Simulation summary

According to DFT (PBEsol), TiBiSc2O6 (R3) has a unit-cell volume (hexagonal axes) of 368.1 Å³ and a number of atoms in the cell of 30.
According to GFN1-xTB (tight binding), InAl2P2As (Imm2) has a unit-cell volume of 277.5 Å³ and a number of atoms in the cell of 12.
According to optPBE-vdW, SnW₂Se₃S₂Te (Cm) has a unit-cell volume of 439.3 Å³ and a number of atoms in the cell of 18.
At the r2SCAN+rVV10 level, Sn₄NiCu (P4/mmm) shows a unit-cell volume of 124.8 Å³ and a number of atoms in the cell of 6.
At the DFT (r2SCAN) level, Mn6Te5S (R3) shows a unit-cell volume (hexagonal axes, Z = 3) of 835.9 Å³.
At the r2SCAN+rVV10 level, PuU₃Cs₄S₈ (R3̄m) shows a unit-cell volume (hexagonal axes) of 1442 Å³ and a number of atoms in the cell of 48.
According to SCAN, TaIrCu2 (I4/mmm) has a unit-cell volume (8 atoms) of 107.8 Å³ and a volume per atom of 13.47 Å³.
According to DFT (PBEsol), InCuNi (P3m1) has a unit-cell volume (12 atoms) of 167.2 Å³.
At the DFT (r2SCAN) level, W₃V₅ (Cmmm) shows a unit-cell volume of 228.0 Å³ and a number of atoms in the cell of 16.
At the DFT (r2SCAN) level, Pt₄La₄Sr (I4/m) shows a unit-cell volume of 553.7 Å³, a number of formula units Z of 2 and a volume per atom of 30.76 Å³.
At the DFT (r2SCAN) level, NbTaO₄ (Pmn2₁) shows a unit-cell volume of 141.9 Å³ and a number of formula units Z of 2.
According to MACE-MPA-0 (machine-learned potential), MoVTa₁₀ (I4/mmm) has a unit-cell volume (24 atoms) of 424.3 Å³ and a volume per atom of 17.68 Å³.